DFT results

According to MACE-MPA-0 (machine-learned potential), La2Rh3Ni (R-3m) has a unit-cell volume (hexagonal axes) of 333.4 Å³, a number of atoms in the cell of 18 and a volume per atom of 18.52 Å³. At the PET-OMat-S (machine-learned potential) level, CoPt4Pd3Si8 (Pm) shows a unit cell volume of 236.4 Å³ and a number of atoms in the cell of 16. According to r²SCAN, Ni$_3$Ga$_3$Pb (P-3m1) has a cell volume V (Z = 2) of 219.1 Å³ and a volume per atom of 15.65 Å³. According to PBEsol, boron phosphide (P-6m2) has a volume of the conventional unit cell (Z = 1) of 20.39 Å³ and a volume per atom of 10.19 Å³. At the HSE06 level, La$_3$CuSiS$_7$ (P6$_3$) shows a unit-cell volume of 539.8 Å³ and a number of atoms in the cell of 24. According to AM05, ZrAu$_4$Zn$_3$ (P4/mmm) has a unit cell volume (Z = 1) of 130.8 Å³. According to vdW-DF-C09, sodium hexafluorophosphate (Fm-3m) has a volume of the conventional unit cell of 457.2 Å³ and a number of formula units Z of 4. According to PW91, Zn$_4$SnSeTe$_4$ (P4mm) has a unit cell volume (Z = 1) of 287.2 Å³. At the r²SCAN level, Ru2AlGe (Fm-3m) shows a unit cell volume (16 atoms) of 212.3 Å³. According to revPBE, CsCl-type ruthenium monosilicide has a cell volume of 25.68 Å³ and a number of atoms in the cell of 2. At the PBEsol level, bcc tantalum metal shows a unit cell volume of 35.36 Å³ and a number of atoms in the cell of 2. According to vdW-DF, B$_2$ClBr$_5$ (Pm) has a cell volume V of 268.9 Å³, a number of formula units Z of 1 and a volume per atom of 33.61 Å³.